DFT results

Calculations on Nd₃CuSnS₇ (P6₃) with r2SCAN meta-GGA yield an occupation n_3p per S atom of 4.7 and a sulfur 3p band centre (filled states only, valence band top at zero) of -2.51 eV.
With r2SCAN meta-GGA, we obtain for Y2ScSn2 (P4/mbm) an occupation n_5p per Sn atom of 3.2 and a centroid of the occupied Sn 5p PDOS (E_F = 0) of -2.36 eV.
With r2SCAN meta-GGA, we obtain for Cr2Ni3Rh4 (C2/m) an occupation n_3d per Cr atom of 4.9, a centroid of the occupied Cr 3d PDOS (E_F = 0) of -2.41 eV, an occupation n_3d per Ni atom of 8.7, a centroid of the occupied Ni 3d PDOS (E_F = 0) of -2.19 eV, an occupation n_4d per Rh atom of 8.3 and a centroid of the occupied Rh 4d PDOS (E_F = 0) of -3.13 eV.
Calculations on HfZrIn (I4mm) with r2SCAN meta-GGA yield an occupation n_5d per Hf atom of 2.9, a centroid of the occupied Hf 5d PDOS (E_F = 0) of -1.68 eV, an occupation n_4d per Zr atom of 3.0, a centroid of the occupied Zr 4d PDOS (E_F = 0) of -1.61 eV, an occupation n_5s per In atom of 1.1 and a centroid of the occupied In 5s PDOS (E_F = 0) of -6.22 eV.
With r2SCAN meta-GGA, we obtain for TiRe (Pm-3m) an occupation n_3d per Ti atom of 2.9, a centroid of the occupied Ti 3d PDOS (E_F = 0) of -1.76 eV, an occupation n_5d per Re atom of 6.1 and a centroid of the occupied Re 5d PDOS (E_F = 0) of -2.02 eV.
With r2SCAN+rVV10, we obtain for C₁₀H₇Br₂NO₂ (P1̄) an occupation n_2p per N atom of 3.5, a nitrogen 2p band centre (filled states only, valence band top at zero) of -6.19 eV, an occupation n_4p per Br atom of 5.0 and a bromine 4p band centre (filled states only, valence band top at zero) of -2.70 eV.
With r2SCAN meta-GGA, we obtain for La₂Pd₁₂P₇ (P3̄) an occupation n_5d per La atom of 2.3, a centroid of the occupied La 5d PDOS (E_F = 0) of -3.10 eV, an occupation n_4f per La atom of 0.2, a centroid of the occupied La 4f PDOS (E_F = 0) of -2.50 eV, an occupation n_4d per Pd atom of 9.2 and a centroid of the occupied Pd 4d PDOS (E_F = 0) of -3.67 eV.
With r2SCAN meta-GGA, we obtain for HfAl2 (I41/amd) an occupation n_5d per Hf atom of 3.4, a centroid of the occupied Hf 5d PDOS (E_F = 0) of -2.41 eV, an occupation n_3p per Al atom of 2.1 and a centroid of the occupied Al 3p PDOS (E_F = 0) of -3.62 eV.